First-principles data

With HSE, we obtain for PdP2 (palladium diphosphide) in C2/c a volume of the conventional unit cell (12 atoms) of 200.9 Å³.

Calculations on anti-CdI2-type dititanium oxide with GFN1-xTB (tight binding) yield a volume of the conventional unit cell of 37.67 Å³, a number of formula units Z of 1 and a volume per atom of 12.56 Å³.

Calculations on Nb4B2SnTe in P-6m2 with MACE-MPA-0 (machine-learned potential) yield a volume of the conventional unit cell of 130.9 Å³ and a number of formula units Z of 1.

Calculations on Ni13Pd2 in P-1 with r²SCAN yield a volume of the conventional unit cell (Z = 1) of 170.2 Å³.

With HSE, we obtain for Cs2SrMnBr6 in Fm-3m a volume of the conventional unit cell (Z = 4) of 1479 Å³ and a volume per atom of 36.96 Å³.

With r²SCAN, we obtain for Hf5Zr3S4 in Cm a volume of the conventional unit cell of 472.3 Å³ and a number of formula units Z of 2.

Calculations on Co3Si in Fm-3m with r²SCAN yield a volume of the conventional unit cell of 170.2 Å³ and a number of formula units Z of 4.

With r²SCAN, we obtain for Li2SiN2 in I-42d a volume of the conventional unit cell (20 atoms) of 180.6 Å³ and a volume per atom of 9.030 Å³.

With GGA-PBEsol, we obtain for HfZrAg in I4mm a volume of the conventional unit cell (6 atoms) of 121.2 Å³.

With PET-OMat (a learned potential that was trained on PBE), at its own relaxed structure and not DFT's, we obtain for KBO2 in R-3c a volume of the conventional unit cell (hexagonal axes, Z = 18) of 1083 Å³.

With SG4, we obtain for InTaO4 (indium tantalate) in Cmmm a volume of the conventional unit cell of 148.7 Å³ and a number of formula units Z of 2.

Calculations on Ba5Ga5Pb in P-6m2 with r²SCAN yield a volume of the conventional unit cell of 345.1 Å³ and a number of formula units Z of 1.

With r²SCANh, we obtain for CaCu8Cd15In7BS32 in P1 a volume of the conventional unit cell of 1458 Å³ and a number of atoms in the cell of 64.

Calculations on Sr2SnS4 in Ama2 with HSE yield a volume of the conventional unit cell (28 atoms) of 767.3 Å³.

With r²SCAN, we obtain for Cs3SnPb2I9 in P-3m1 a volume of the conventional unit cell (15 atoms) of 749.7 Å³.

Calculations on AuAsO3 in C2/m with SevenNet-l3i5 (machine-learned potential) yield a volume of the conventional unit cell (Z = 4) of 273.6 Å³.

With PET-OMAD-S+D3(BJ) (machine-learned potential), we obtain for Hf2SnGeO8 in Immm a volume of the conventional unit cell of 274.7 Å³ and a number of formula units Z of 2.

With rVV10, we obtain for AgSb2Br12 in P-1 a volume of the conventional unit cell of 460.7 Å³ and a number of formula units Z of 1.

Calculations on Ti4GaGe in Pmma with r²SCAN yield a volume of the conventional unit cell (12 atoms) of 189.1 Å³ and a volume per atom of 15.76 Å³.

Calculations on Sc4HfN4 in R-3m with r²SCAN yield a volume of the conventional unit cell (hexagonal axes) of 349.1 Å³ and a number of atoms in the cell of 27.

With WC, we obtain for antifluorite potassium selenide a volume of the conventional unit cell of 441.8 Å³ and a number of atoms in the cell of 12.

With r²SCAN, we obtain for Nb5In in P4/mmm a volume of the conventional unit cell (6 atoms) of 111.5 Å³.

With GGA-PBE, we obtain for SiGe in Fmmm a volume of the conventional unit cell (16 atoms) of 371.9 Å³.

With rVV10, we obtain for C4H12Cl2PtS2 in P21/c a volume of the conventional unit cell of 479.1 Å³ and a number of atoms in the cell of 42.

Calculations on Ga2B2N3P in Pmm2 with PBE+D3(BJ) yield a volume of the conventional unit cell of 88.35 Å³ and a number of formula units Z of 1.

Calculations on Al2AsP in P-4m2 with r²SCAN yield a volume of the conventional unit cell of 86.52 Å³, a number of atoms in the cell of 4 and a volume per atom of 21.63 Å³.

With GGA-PBEsol, we obtain for KNaMg2As2 in P4mm a volume of the conventional unit cell of 148.1 Å³, a number of formula units Z of 1 and a volume per atom of 24.68 Å³.

With r²SCAN+rVV10, we obtain for Mo3B4 in Immm a volume of the conventional unit cell of 133.9 Å³ and a number of atoms in the cell of 14.

Calculations on CrZrAs2 in P-3m1 with SevenNet-0 (machine-learned potential) yield a volume of the conventional unit cell of 75.42 Å³ and a number of formula units Z of 1.

With GGA-PBEsol, we obtain for ThOsI in P-3m1 a volume of the conventional unit cell of 185.6 Å³ and a number of formula units Z of 2.

Calculations on Mg7Si4O14(OH)2 in C2 with revTPSS yield a volume of the conventional unit cell of 545.8 Å³ and a number of formula units Z of 2.

Calculations on La4PtNiPd2 in Pmm2 with HSE yield a volume of the conventional unit cell (Z = 1) of 200.3 Å³.